First-principles data

r2SCAN+D3(BJ) run on PdZrWSe6 (space group Cm), sheet, 2 layers finished: mean distance to the nearest neighbour = 2.526 Å, height between the outermost atoms = 10.02 Å, mean spacing of the layers = 6.133 Å
DFT-r2SCAN run on orthorhombic ZrNb4B6 (space group Cmmm, orthorhombic), lattice parameters set to Nb4VB6 values finished: mean distance to the nearest neighbour = 2.085 Å, mean distance from the Zr site to its 12 nearest neighbours = 2.456 Å